Calculated properties

Task: estimate the r2SCAN result for B2 NiAl (Pm-3m).
Answer: unit cell volume (2 atoms) 23.46 Å³

Q: What does PBEsol give for Ge2STe (P21/m)?
A: The unit cell volume is 181.2 Å³ and the number of formula units Z is 2.

Q: What does PBEsol give for In2Al6As7P (P3m1)?
A: The volume of the conventional unit cell is 381.5 Å³, the number of atoms in the cell is 16 and the volume per atom is 23.85 Å³.

Task: estimate the r2SCAN result for intermetallic W2Be (I4/mcm).
Answer: cell volume (12 atoms) 156.4 Å³

Task: estimate the HSE06 result for Cs4ZrSnBi4 (I222).
Answer: unit cell volume 989.0 Å³, number of formula units Z 2 and volume per atom 49.45 Å³

Task: estimate the PBEsol result for the titanium aluminum carbide Ti5Al2C3 (R-3m).
Answer: unit cell volume (hexagonal axes) 387.3 Å³ and number of formula units Z 3

Q: What does r²SCAN+rVV10 give for MgPdO3 (C2/m)?
A: The cell volume V is 223.6 Å³ and the number of atoms in the cell is 20.

Task: estimate the r2SCAN result for intermetallic Nb2Co3Ir3 (Pmmm).
Answer: unit-cell volume 108.7 Å³ and number of formula units Z 1

Q: What does LDA give for Al3B2Sb5 (R3m)?
A: The unit cell volume (hexagonal axes, Z = 3) is 726.9 Å³ and the volume per atom is 24.23 Å³.

Task: estimate the MACE-MPA-0 (machine-learned potential) result for the calcium zirconium cobalt silicide CaZrCo4Si4 (C2/m).
Answer: volume of the conventional unit cell 284.1 Å³, number of atoms in the cell 20 and volume per atom 14.20 Å³

Q: What does r2SCAN give for V2WRu (Fm-3m)?
A: The unit cell volume (16 atoms) is 221.6 Å³.

Task: estimate the PW91 result for cubic ZnKF3.
Answer: unit cell volume 69.05 Å³ and number of atoms in the cell 5

Task: estimate the r2SCAN result for intermetallic Fe5Pd7 (C2/m).
Answer: conventional cell volume (24 atoms) 335.5 Å³

Task: estimate the r2SCAN result for NaBiSe2O8 (C2/m).
Answer: conventional cell volume 373.4 Å³ and number of formula units Z 2

Q: What does revPBE give for the zinc indium sulfide Zn2In2S5 (R3m)?
A: The cell volume V (hexagonal axes, Z = 3) is 639.6 Å³ and the volume per atom is 23.69 Å³.

Q: What does PBEsol give for Al2Ga2NSb3 (Pm)?
A: The unit cell volume is 188.8 Å³ and the number of atoms in the cell is 8.

Task: estimate the PET-OMAD-S+D3(BJ) (machine-learned potential) result for the scandium aluminum nitride ScAl5N6 (R32).
Answer: unit cell volume (hexagonal axes, 36 atoms) 365.3 Å³ and volume per atom 10.15 Å³

Q: What does r2SCAN give for Zn3Cd3Te2S2Se2 (Cm)?
A: The cell volume is 633.8 Å³ and the number of formula units Z is 2.

Task: estimate the PBEsol result for Ga3B2NP4 (R3m).
Answer: unit-cell volume (hexagonal axes, 30 atoms) 442.1 Å³

Task: estimate the r2SCAN result for Al2Au2Ni2TiZr (P3m1).
Answer: conventional cell volume (8 atoms) 126.6 Å³

Task: estimate the SevenNet-l3i5 (machine-learned potential) result for NiB (Cmcm).
Answer: volume of the conventional unit cell (8 atoms) 64.28 Å³

Q: What does BLYP give for Cs5P5Se12 (P-4)?
A: The unit cell volume (Z = 2) is 1799 Å³.

Task: estimate the r²SCAN+rVV10 result for the yttrium silicide Y3Si4 (Cmcm).
Answer: volume of the conventional unit cell (28 atoms) 571.2 Å³

Task: estimate the PBE result for the ruthenium cobalt platinum silicide Ru2CoPtSi8 (P2/m).
Answer: unit cell volume 180.3 Å³ and number of formula units Z 1

Task: estimate the r2SCAN result for the strontium ruthenium iridium phosphide SrRuIrP2 (I-4m2).
Answer: unit cell volume (10 atoms) 186.8 Å³ and volume per atom 18.68 Å³

Task: estimate the HISS+SOC result for intermetallic ScHfRuCu (F-43m).
Answer: volume of the unit cell (16 atoms) 267.6 Å³

Q: What does PET-OMat-S (machine-learned potential) give for the tantalum aluminum carbide Ta2AlC (R3m)?
A: The cell volume (hexagonal axes, 12 atoms) is 174.3 Å³.

Q: What does PBEsol give for the zinc indium telluride ZnIn2Te4 (Fd-3m)?
A: The unit cell volume is 1711 Å³ and the number of atoms in the cell is 56.

Q: What does r2SCAN give for the lithium palladium hydride Li21Pd16H21 (Pmmm)?
A: The volume of the conventional unit cell (Z = 1) is 620.0 Å³.

Q: What does r2SCAN give for the lanthanum cobalt nickel arsenide La2CoNi3As4 (P-4m2)?
A: The volume of the unit cell is 170.9 Å³ and the number of formula units Z is 1.

Task: estimate the PBEsol result for Ti2WSiC4 (P3m1).
Answer: conventional cell volume (Z = 1) 97.52 Å³ and volume per atom 12.19 Å³

Q: What does LDA give for the scandium indium gallium oxide ScInGa2O6 (R3)?
A: The volume of the unit cell (hexagonal axes) is 321.1 Å³ and the number of formula units Z is 3.